Calculated properties

Zr2TiAu4 (I4mm); DFT (r2SCAN); net magnetic moment per formula unit 0.26 μB
NdFe4P12 (Im-3); DFT (r2SCAN) (remark: 4f moments left out); net magnetic moment per formula unit 0.00 μB
NiP2Se7 (C2/c); r2SCAN+rVV10; net magnetic moment per formula unit 0.00 μB
Ti3CrMo2N6 (P-6); DFT (r2SCAN) (remark: another spin order may be lower); net magnetic moment per formula unit 0.91 μB
Ta2Mn3Al (P4/mmm); DFT (LDA) (remark: another spin order may be lower); net magnetic moment per formula unit 1.58 μB
AgO (P42/mmc); DFT (r2SCAN); net magnetic moment per formula unit 0.00 μB
CeCoPa2O8 (P42/nnm); r2SCAN+U; net magnetic moment per formula unit 0.00 μB
Li2GeO3 (C2/c); DFT (r2SCAN); net magnetic moment per formula unit 0.00 μB
PbGe3O8 (Cmmm); DFT (r2SCAN); net magnetic moment per formula unit 0.00 μB
Cs2Ti4Cr2O13 (C2/m); DFT (r2SCAN) (remark: another spin order may be lower); net magnetic moment per formula unit 4.0 μB
TlPb2Te2Cl (I4/mmm); DFT (r2SCAN); net magnetic moment per formula unit 0.00 μB
MgGe2Te2 (P-3m1); r2SCAN+rVV10; net magnetic moment per formula unit 0.00 μB
Ru2VGe (Fm-3m); optB86b-vdW; net magnetic moment per formula unit 0.99 μB
Co2V2O7 (P-1); r2SCAN+U (remark: the magnetic order is undecided); net magnetic moment per formula unit 3.00 μB
AgNi7 (P4/mmm); DFT (PBEsol) (remark: another spin order may be lower); net magnetic moment per formula unit 4.14 μB
Tl2Mn5Se6 (F222); DFT (r2SCAN); net magnetic moment per formula unit 5.00 μB